Cd2 S3 Se1 Zn2 (Amm2), mercury replacing zinc (Hg_Zn), 1 in 8; HSE06; calculated widest gap in the density of states around EF: 1.914 eV; calculated energy separation between the highest filled and lowest empty states: 1.914 eV
Eu2 Li6 P5 (I4/mmm); r2SCAN; Bader volume averaged over Li sites: 3.5 Å3; Bader volume averaged over Eu sites: 20.1 Å3; Bader volume averaged over P sites: 32.9 Å3
K2NaZnF6 (Fm-3m), (110) surface, 8.8 Å film; LDA; calculated Eg: 0.00 eV
Ba3Sb2P4 (P21); r2SCAN; heat of formation: -0.92 eV per atom
Mo2 S5 Te3 W2 (P3m1); r²SCAN+D3(BJ); unit-cell parameter a: 3.296 Å; c-axis length: 25.96 Å; crystal density: 7.497 g cm⁻³; average nearest-neighbor distance: 2.491 Å; minimum first-shell distance around W: 2.417 Å; longest W–neighbour distance in the first coordination sphere: 2.704 Å
RbNbBr6 (F-43m); r²SCAN+rVV10; ΔE_hull: 30 meV/atom; cohesive energy Ec: 3.32 eV per atom; crystal density: 3.87 g cm⁻³
Ta2VB6 (P6/mmm); r2SCAN; ρ × λ (worst axis): 10.9 ×10⁻¹⁶ Ω m²
Li13Pd10H13 (Pmmm); r2SCAN; compression modulus: 52 GPa